Simulation summary

[r²SCAN] TiCuZnSn (Pmmm): volume of the conventional unit cell (Z = 1) = 63.56 Å³
[PET-OMAD-S (machine-learned potential)] Al4C2Si (R-3m, #166): volume of the conventional unit cell (hexagonal axes, 21 atoms) = 295.0 Å³
[r²SCAN] LiMn2Pd3 (C2/m, #12): volume of the conventional unit cell (Z = 2) = 172.8 Å³, volume per atom = 14.40 Å³
[r2SCAN+rVV10] potassium phthalimide (P21/c, #14): volume of the conventional unit cell (Z = 4) = 713.6 Å³
[optB88-vdW] TiMoC (I41md, #109): volume of the conventional unit cell (12 atoms) = 155.6 Å³
[GGA-PBEsol] In4S4TeSe (Imm2, #44): volume of the conventional unit cell (20 atoms) = 616.0 Å³
[PET-MAD-S 1.6 (machine-learned potential)] Cu2Si2PBi3 (C2): volume of the conventional unit cell (16 atoms) = 403.6 Å³
[PBE+D4] Cd5S3Se2 (R3m, #160): volume of the conventional unit cell (hexagonal axes) = 801.8 Å³, number of formula units Z = 3
[HSE] niobium diphosphide (Immm, #71): volume of the conventional unit cell (12 atoms) = 191.3 Å³
[GGA-PBE] manganese(III) sulfide (R-3c, #167) (remark: not the ground state): volume of the conventional unit cell (hexagonal axes) = 450.1 Å³, number of formula units Z = 6
[SevenNet-0 (machine-learned potential)] Al3Cu5 (P2/m): volume of the conventional unit cell = 102.5 Å³, number of atoms in the cell = 8
[PBE+D3(BJ)] NbWSe4 (Cm, #8): volume of the conventional unit cell (Z = 2) = 242.0 Å³
[r²SCAN] Fe6CoNi (P-6m2, #187): volume of the conventional unit cell (8 atoms) = 93.36 Å³, volume per atom = 11.67 Å³
[r²SCAN] Ta7VCr2Rh2 (Cm, #8): volume of the conventional unit cell (24 atoms) = 380.7 Å³
[AM05] lithium aluminum selenide (I-42d, #122): volume of the conventional unit cell (Z = 4) = 373.4 Å³
[GGA-PBEsol] Nb4VRu (P4/mmm, #123): volume of the conventional unit cell = 96.43 Å³, number of atoms in the cell = 6
[r2SCAN+rVV10] Ca8As5Br (I-4, #82): volume of the conventional unit cell = 711.5 Å³, number of atoms in the cell = 28
[r²SCAN] andalusite-type Al2GeO5: volume of the conventional unit cell = 361.4 Å³, number of formula units Z = 4
[vdW-DF-cx] CsCl-type ruthenium monosilicide: volume of the conventional unit cell (Z = 1) = 24.88 Å³
[r²SCAN] MgZn5S4Te2 (Cm, #8): volume of the conventional unit cell = 550.6 Å³, number of atoms in the cell = 24
[r2SCAN+U+rVV10] Bi2NiHfO6 (R-3m, #166): volume of the conventional unit cell (hexagonal axes, 30 atoms) = 411.9 Å³
[GGA-PBEsol] In2GaN3 (Immm, #71): volume of the conventional unit cell (12 atoms) = 138.9 Å³, volume per atom = 11.57 Å³
[GGA-PBEsol] Cs3ZnCl5 (I4/mcm, #140): volume of the conventional unit cell = 1196 Å³, number of formula units Z = 4
[PET-MAD-S 1.6 (machine-learned potential)] Sc2GaN3 (P-3m1): volume of the conventional unit cell (6 atoms) = 63.79 Å³, volume per atom = 10.63 Å³